Task: estimate the r2SCAN meta-GGA result for Sc5GeS4 (I4/m).
Answer: calculated E_gap 0.0 eV

Q: What does r2SCAN meta-GGA give for NbV₆W (Amm2)?
A: The density of states at the Fermi level with spin-orbit coupling is 1.28 per eV per atom and the E_coh with spin-orbit coupling is 5.21 eV per atom.

Task: estimate the DFT (PBEsol) result for BeZnSnSiAs₄ (I4̄) (remark: doubtful).
Answer: εs 15

Task: estimate the r2SCAN+rVV10 with HSE06 band edges result for the orthorhombic Si₂N₂O(110)/tetragonal ZrO₂(001) heterojunction.
Answer: Ev(Si₂N₂O) - Ev(ZrO₂) 1.67 eV and Ec(Si₂N₂O) - Ec(ZrO₂) 2.63 eV

Q: What does r2SCAN+rVV10 give for C₈H₆O₆Pb (P1̄)?
A: The bulk modulus K is 33 GPa.

Task: estimate the PET-MAD-S 1.6 (machine-learned potential) result for KLiCdS2 (P3m1).
Answer: lowest optical phonon frequency at Γ (imaginary shown as negative) 80.91 cm⁻¹, average κL at 300 K 2.139 W m⁻¹ K⁻¹, 300 K lattice thermal conductivity (LTC) transverse to the c axis 2.462 W m⁻¹ K⁻¹, lattice thermal conductivity parallel to c (300 K) 1.495 W m⁻¹ K⁻¹ and direction-averaged lattice contribution to the thermal conductivity at 300 K with every element isotopically pure 2.154 W m⁻¹ K⁻¹

Q: What does r2SCAN+D3(BJ)-ATM give for Na₂AgCl₃ (I4/mmm)?
A: The relative permittivity εr (electronic contribution, averaged over directions) is 3.045, the n∞ (orientational average) is 1.745 and the double refraction (ne − no) is -0.043.

Q: What does r2SCAN+U give for olivine-type MgMnGeO₄?
A: The formation energy is -2.3 eV per atom.